Within r2SCAN, Ni₄RhY in No. 65 is found to have a magnetic moment per formula unit of 2.14 μB.